DFT results

At the DFT-r2SCAN level, the (001) surface of SrSn (Cmcm) (ending in half a plane of SrSn over SrSn) shows an outer atoms move out from slab middle (Sr) of -0.03 Å and an outer atoms move out from slab middle (Sn) of 0.01 Å.